Simulation summary

Hf$_2$ZrCu$_9$ (space group R-3m) by r2SCAN => DOS at the Fermi level (SOC included) 0.70 per eV per atom, binding energy per atom relative to free atoms (SOC included) 4.49 eV atom⁻¹
(0 0 1)-oriented IrSbS surface (space group Pca2$_1$), S-terminated, with Ir beneath by r2SCAN => work function φ 4.80 eV
MnGaSbO5 (space group Pbam), (011) surface by r2SCAN+U => surface IP 6.47 eV
Mg$_3$O(CO$_3$)$_2$ (space group I-42m) by r2SCAN => formation energy from the elements -2.23 eV atom⁻¹
CaGa3Ge (space group Cm) by r2SCAN => ε$_1$ at 633 nm 2.8, imaginary permittivity ε″ at 633 nm 31
Ca$_2$MgPuO$_6$ (space group P2$_1$/c) by r2SCAN => magnetization 0.19 T
orthorhombic ZnGeN$_2$, temperature: 300 by HSE06 => κ$_L$ along c at 300 K (HSE06, phonon BTE) 67.44 W m⁻¹ K⁻¹
Bi3SiO7 (space group P63) by r2SCAN => number of 6s electrons per bismuth atom in filled states 1.7, mean energy of the filled bismuth 6s states measured from the Fermi level -8.12 eV, number of 6p electrons per bismuth atom in filled states 1.3, mean energy of the filled bismuth 6p states measured from the Fermi level -3.82 eV, number of 3p electrons per silicon atom in filled states 0.9, mean energy of the filled silicon 3p states measured from the Fermi level -4.48 eV
ilmenite-type ZnTiO$_3$ (space group R-3) by Boltzmann equation in r2SCAN+U+rVV10 => relative contribution of phonon coherences to the lattice thermal conductivity at 300 K (BTE, r2SCAN+U) 7.28 %, lowest directional κ$_L$ at 300 K (r2SCAN+U, phonon BTE) 6.21 W m⁻¹ K⁻¹, ratio of κ$_{ph}$ along the most conductive direction to that along the least conductive (300 K, Boltzmann equation, r²SCAN+U) 1.20, average frequency-normalised phonon broadening at 300 K from r2SCAN+U Boltzmann transport calculations 2.84 %, average κ$_L$ at 300 K (r2SCAN+U+vdW) 7.04 W m⁻¹ K⁻¹
AgCu$_6$VMo$_5$O$_{24}$ (space group P1) by r2SCAN+U => ⟨V$_{Bader}$⟩(Ag) 19.8 Å³, ⟨V$_{Bader}$⟩(Cu) 9.7 Å³, ⟨V$_{Bader}$⟩(V) 7.5 Å³, ⟨V$_{Bader}$⟩(Mo) 10.9 Å³, ⟨V$_{Bader}$⟩(O) 15.4 Å³
Ca$_2$GeSi (space group Amm2) by r2SCAN => ⟨V$_{Bader}$⟩(Ca) 15.1 Å³, ⟨V$_{Bader}$⟩(Ge) 33.6 Å³, ⟨V$_{Bader}$⟩(Si) 32.8 Å³
BaBi$_2$Se$_4$ (space group Cmcm), n-type carriers by r2SCAN with spin–orbit coupling (remark: The undoped crystal's own electrons and holes change the coefficient by 10 μV/K or more up to 10¹⁸ per cm³ at 600 K and up to 10¹⁹ at 900 K, and the second set's often at heavier doping and lower temperature too. Those values hang on the gap, and on giving electrons and holes the same relaxation time. r2SCAN usually makes a gap too narrow. HSE06 gives these bands a gap of 0.38 eV) => absolute Seebeck coefficient S(T = 900 K) at doping level N = 1e+18 cm⁻³ -126 μV K⁻¹, absolute Seebeck coefficient S(T = 900 K) at doping level N = 1e+19 cm⁻³ -153 μV K⁻¹, absolute Seebeck coefficient S(T = 900 K) at doping level N = 1e+20 cm⁻³ -118 μV K⁻¹
Sc2Se3 (space group Fddd) by r2SCAN => effective mass of electrons 0.48 m_e
LiAg5Br8 (space group I-4) by r2SCAN+rVV10 => wavelength of the reflectance dip 650 nm, reflectance at the dip 4 %
Cu$_2$AsCl (space group P3m1), under 4.5 GPa pressure by r2SCAN => cell length a 3.297 angstrom, unit-cell edge length c 6.866 angstrom, crystallographic density D$_x$ 6.101 g/cm³, mean NN distance 2.330 angstrom, d$_{min}$(Cl–first shell) 2.217 angstrom, d$_{max}$ from Cl to its first coordination shell 2.463 angstrom
(1 0 0)-oriented Mg$_6$SnO$_8$ surface (space group Fm-3m), Mg$_2$SnO$_4$-terminated, with O beneath, from the bulk band edges by r2SCAN => surface IP 5.89 eV